DFT results

| compound | symmetry | system | functional | remark | result |
|---|---|---|---|---|---|
| (11-22) Pb3Zr6C2O surface | P63/mcm | - | r2SCAN meta-GGA | - | workfunction 3.29 eV |
| HfZrS4 | C2/m | -4.5% uniaxial strain along [010] | DFT-LDA | - | volume 20.9 Å³ per atom |
| C8H8N2O2S4Zn | P-1 | - | r2SCAN+rVV10 | - | elastic constant C44 6.4 GPa; elastic constant C55 7.6 GPa; elastic constant C66 2.6 GPa; elastic constant C14 1.6 GPa; elastic constant C15 0.4 GPa; elastic constant C16 0.0 GPa |
| Sn2FeBa3O9 | P-3m1 | external pressure of 2.5 GPa | PBEsol+SOC | doubtful: the smearing may have much effect on the result | magnetic moment per atom 0.27 Bohr magnetons per atom |
| BaAl11 | I41/amd | - | r2SCAN meta-GGA | - | free-carrier plasma energy without interband screening 5.59 eV; minimum Drude plasma frequency over polarization directions 5.33 eV; lowest plasmon frequency 13.21 eV; −Re(ε)/Im(ε) at a wavelength of 633 nm 1.5; opaque-surface solar absorptance α_sol 16 %; fraction of daylight transmitted by a 10-nm-thick film 12 % |
| Cu2FeSiS4 | Pmn21 | - | r2SCAN meta-GGA | - | electron effective mass m* 23.00 m0 |
| YInSe3 | R3m | - | r2SCAN meta-GGA | - | ΔE_f -1.42 eV/atom |
| Ti2Nb7WSe14S2 | P-6m2 | double counting: fixed, bands: r2scan, kelvin: 600 | r2SCAN+DMFT at 600 K with a fixed double counting, paramagnetic | - | DMFT bandgap E_g in the PM phase 0.0 eV; max. long-lived local moment m_z (DMFT, PM phase) 0.82 Bohr magnetons |
| Na3RhN6O12 | R-3m | - | r2SCAN shifted to the HSE06 gap | - | n_∞ 1.82; clamped-ion dielectric permittivity ε(∞) 3.32; n at 589 nm 1.88; double refraction at long wavelengths 0.233; birefringence value (Δn) at λ = 589 nm 0.249; V-number 20 |
| GeTaO4 | Imma | - | r2SCAN meta-GGA | - | ΔE_f -2.43 eV/atom |
| ordered CaHf0.5Zr0.5N2 | P2/m | 600 K | r2SCAN meta-GGA | - | 50% quantile of the κ_L-weighted phonon frequency distribution for a 100 nm grain size 152 cm⁻¹; 90% quantile of the κ_L-weighted phonon frequency distribution for a 100 nm grain size 369 cm⁻¹ |
| TaZrS4 | P2/m | - | optB86b-vdW | - | area-normalized exfoliation energy 26.2 meV Å⁻² |